According to r2SCAN meta-GGA, GeSiAs$_{2}$ (P2/m) has a magnetic moment of 0.00 μB/formula unit.
At the r2SCAN+rVV10 level, NaBe(SO4)(OH) (P21/c) shows a magnetic moment of 0.00 μB/formula unit.
According to HSE06 hybrid DFT, Ti$_{2}$MnSe$_{3}$S$_{3}$ (Cm) (remark: another spin order may be lower) has a magnetic moment of 3.00 μB/formula unit.
At the r2SCAN+U level, La2Cu2O5 (Pna21) (remark: the magnetic order is undecided) shows a magnetic moment of 2.00 μB/formula unit.
According to DFT (PBE), hexagonal CdS has a magnetic moment of 0.00 μB/formula unit.
According to r2SCAN meta-GGA, Sr$_{2}$PdTiO$_{6}$ (P$\bar{6}$2c) has a magnetic moment of 0.00 μB/formula unit.
According to r2SCAN+D4, NOI (Pnma) has a magnetic moment of 0.00 μB/formula unit.
At the r2SCAN meta-GGA level, BiNiO$_{3}$ (P2$_{1}$/c) (remark: the magnetic order is undecided) shows a magnetic moment of 1.0 μB/formula unit.
At the r2SCAN+rVV10 level, In$_{5}$As$_{3}$S$_{3}$ (Pmm2) shows a magnetic moment of 0.00 μB/formula unit.
At the r2SCAN meta-GGA level, BaAg$_{4}$F$_{12}$ (Im$\bar{3}$m) shows a magnetic moment of 0.00 μB/formula unit.
At the vdW-DF-cx level, ilmenite-type MnTiO$_{3}$ shows a magnetic moment of 0.00 μB/formula unit.
According to r2SCAN+rVV10, Sr$_{2}$ThP$_{2}$ (R$\bar{3}$m) has a magnetic moment of 0.00 μB/formula unit.
According to r2SCAN+rVV10, Ra$_{4}$ZrSe$_{6}$ (R$\bar{3}$c) has a magnetic moment of 0.00 μB/formula unit.
At the OFR2 level, URuSn (P$\bar{6}$2m) (remark: other calculations of this phase find no net moment) shows a magnetic moment of 1.46 μB/formula unit.
According to vdW-DF3-opt2, SnTe (Pnma) has a magnetic moment of 0.00 μB/formula unit.
According to DFT (PBE), FeMoGe$_{2}$ (P2$_{1}$) (remark: another spin order may be lower) has a magnetic moment of 1.85 μB/formula unit.